TiNb3S8 (P-3m1) by optPBE-vdW → unit cell volume (Z = 1) 241.3 Å³
Li8HfO6 (R-3, No. 148) by PET-OMAD-S (machine-learned potential) → volume of the unit cell (hexagonal axes, 45 atoms) 393.1 Å³
wurtzite BP (P6_3mc, No. 186) by PBEsol+D3 → unit-cell volume (Z = 2) 45.80 Å³
CsCoFeO4 (I-4) by r²SCAN+U → unit cell volume 279.4 Å³, number of formula units Z 2
K4Li4Se3S (I4mm, No. 107) by PET-OMAD-S (machine-learned potential) → cell volume V 554.2 Å³, number of formula units Z 2
Ti3Mo (Imma, No. 74) by HSEsol → volume of the unit cell 257.0 Å³, number of atoms in the cell 16
Mg2Zn4TeSSe4 (C2/m, No. 12) by HISS → unit-cell volume 474.2 Å³, number of atoms in the cell 24
YMn4In4Al4 (I4/mmm) by r2SCAN meta-GGA → unit cell volume 475.8 Å³, number of atoms in the cell 26, volume per atom 18.30 Å³